Calculations on cubic Nb$_{3}$Sn with r²SCAN+rVV10 yield a unit cell volume of 148.0 Å³, a number of atoms in the cell of 8 and a volume per atom of 18.50 Å³.
Calculations on CsGaS2-mC16 (C2/c) with r²SCAN yield a unit cell volume of 504.2 Å³, a number of atoms in the cell of 16 and a volume per atom of 31.51 Å³.
Calculations on tetragonal LaYCu$_{2}$Bi$_{4}$ intermetallic (P4mm) with r²SCAN+rVV10 yield a unit cell volume (Z = 1) of 202.6 Å³ and a volume per atom of 25.33 Å³.
Calculations on BaAu2SiSe4 (I222) with r²SCAN yield a unit cell volume of 445.4 Å³, a number of formula units Z of 2 and a volume per atom of 27.84 Å³.
With r²SCAN, we obtain for tetragonal thorium manganese cobalt silicide Th$_{3}$Mn$_{2}$Co$_{2}$Si$_{4}$ (I4mm) a unit cell volume (Z = 2) of 407.0 Å³ and a volume per atom of 18.50 Å³.
With HSE, we obtain for ilmenite-type ZnSiO3 (R-3) a unit cell volume (hexagonal axes) of 269.1 Å³, a number of formula units Z of 6 and a volume per atom of 8.970 Å³.
With PET-OMat-S (machine-learned potential), we obtain for orthorhombic Nb$_{2}$PtPd$_{3}$ intermetallic (Pmm2) a unit cell volume (6 atoms) of 96.14 Å³ and a volume per atom of 16.02 Å³.
Calculations on trigonal tantalum vanadium germanide TaVGe (P3m1) with GGA-PBEsol yield a unit cell volume (3 atoms) of 48.11 Å³ and a volume per atom of 16.04 Å³.